First-principles data

Calculations on Fr2CsTe2 in Pnma, #62 with r2SCAN+rVV10 yield a density of 5.55 g/cm³, an energy above competing phases of 35 meV/atom and a states at Fermi level of 0.00 per eV per atom.

Calculations on KFeO2 in P3121 with r2SCAN+U yield a density of 3.31 g/cm³ and an energy above competing phases of 36 meV/atom.

With r2SCAN+rVV10, we obtain for aluminum arsenite in Pnma, #62 a density of 5.09 g/cm³, an energy above competing phases of 220 meV/atom and a cohesive energy of 5.19 eV/atom.

With r2SCAN+rVV10, we obtain for beta-BaCu4S3 a density of 5.67 g/cm³ and a cohesive energy of 4.25 eV/atom.

With r2SCAN+U, we obtain for Tl3CoO6 in Cmc21, #36 a density of 9.43 g/cm³, an energy above competing phases of 98 meV/atom and a states at Fermi level of 0.02 per eV per atom.

Calculations on Y4C2SeI2 in P-3m1 with r2SCAN+rVV10 yield a density of 5.53 g/cm³ and a cohesive energy of 5.57 eV/atom.

With r2SCAN+rVV10, we obtain for Cs2PdBr5 in Cmcm a density of 4.41 g/cm³, an energy above competing phases of 35 meV/atom, a cohesive energy of 2.92 eV/atom and a states at Fermi level of 0.32 per eV per atom.

With r2SCAN, we obtain for ZnThWO6 in Cm, #8 a density of 7.80 g/cm³, an energy above competing phases of 101 meV/atom and a cohesive energy of 6.33 eV/atom.

Calculations on YCr2Si2C in P4/mmm, #123 (non-spin-polarized) with r2SCAN yield a density of 5.36 g/cm³, a cohesive energy of 5.07 eV/atom and a states at Fermi level of 0.66 per eV per atom.

Calculations on LuFe4Si2 in Cmmm with r2SCAN yield a density of 7.59 g/cm³, an energy above competing phases of 112 meV/atom, a cohesive energy of 4.91 eV/atom and a states at Fermi level of 0.80 per eV per atom.

With r2SCAN, we obtain for BaSr2F6 in P-3m1, #164 a density of 4.53 g/cm³, an energy above competing phases of 15 meV/atom and a cohesive energy of 5.42 eV/atom.

Calculations on Cs2NaUBr6 in Fm-3m with r2SCAN+rVV10 yield a density of 4.49 g/cm³, an energy above competing phases of 10 meV/atom and a cohesive energy of 3.67 eV/atom.